A neutral W vacancy (site 1 of 2) in TaW4N5 (P-6m2) (40-atom cell, from the pure elements) was studied in PBEsol, where its defect formation energy equals -1.4 eV. A neutral Ag vacancy (site 1 of 2) in Ag3BiSe4 (Pmn21) (32-atom cell, from the pure elements) was studied in PET-OMAD-S (machine-learned potential) (remark: doubtful: the cells may differ in a second way, such as a distortion that only some of them made, so their differences needn't come from the stated change), where its defect formation energy equals 0.6 eV. Within r2SCAN, a neutral B vacancy in Co20Al3B6 (Fm-3m) (B-rich) is found to have a defect formation energy of 1.6 eV. A neutral P vacancy defect (Vac_P) in Mn3 O8 P2 (P21/c) (P-rich chemical potentials) was studied in r2SCAN+U, where its defect formation energy equals 10.1 eV. Neutral O at an interstitial site (O_i) in Al3 In4 P7 (R3m) (42-atom simulation cell, with respect to the elemental phases) was studied in HSE06 (remark: doubtful: it includes the strain energy of another functional's geometry), where its defect formation energy equals -2.4 eV. Within r2SCAN, a neutral B vacancy defect (Vac_B) in B2 C2 La1 (P4/mbm) (B-rich chemical potentials) is found to have a defect formation energy of 3.1 eV. Within HSE06, neutral H at an interstitial site (H_i) in Fe1 O6 Sr2 Ta1 (Fm-3m) (30-atom simulation cell, with respect to the elemental phases) (remark: not the ground state; doubtful: it includes the strain energy of another functional's geometry) is found to have a defect formation energy of 3.5 eV. Within r2SCAN+SOC, neutral antisite Mo on the Nb sublattice (Mo_Nb) (site 2 of 3) in Mo1 N3 Nb2 (P-6m2) (48-atom simulation cell, with respect to the elemental phases) is found to have a defect formation energy of 2.0 eV. Within r2SCAN+SOC, a neutral Ti vacancy defect (Vac_Ti) in Ca2 Ir3 Ti1 (P63/mmc) (36-atom simulation cell, with respect to the elemental phases) (remark: doubtful: it includes the strain energy of another functional's geometry) is found to have a defect formation energy of 3.3 eV. Within PET-OMat-S (machine-learned potential), neutral antisite Ga on the Sb sublattice (Ga_Sb) (site 5 of 5) in Al5 As2 Ga2 Sb5 (R3m) (42-atom simulation cell, with respect to the elemental phases) is found to have a defect formation energy of 1.2 eV. Within PBEsol, a neutral Th vacancy defect (Vac_Th) (4-fold site) in N4 Th3 (R-3m) (28-atom cell, N-rich growth conditions) is found to have a defect formation energy of 6.9 eV. A neutral H vacancy defect (Vac_H) in Cu1 H2 K1 (I-42d) (32-atom simulation cell, with respect to the elemental phases) was studied in AM05 (remark: doubtful: it includes the strain energy of another functional's geometry), where its defect formation energy equals 1.5 eV. Within PBEsol, a neutral Ba vacancy defect (Vac_Ba) (site 2 of 2) in Ba3 Ge2 Zn4 (C2/m) (27-atom simulation cell, with respect to the elemental phases) is found to have a defect formation energy of 2.8 eV. A neutral P-on-As antisite in Cs2Sr2PAs (P4mm) (24-atom cell, from the pure elements) was studied in vdW-DF2, where its defect formation energy equals 0.1 eV. A neutral In vacancy in SrPdIn4 (Cmcm) (site 4c at 0 0.57 0.25, In-rich) was studied in r2SCAN, where its defect formation energy equals 1.1 eV. A neutral Hf-on-Ta antisite (site 1 of 2) in HfZr3Ta2N6 (Cm) (36-atom cell, from the pure elements) was studied in r2SCAN (remark: doubtful), where its defect formation energy equals -1.3 eV.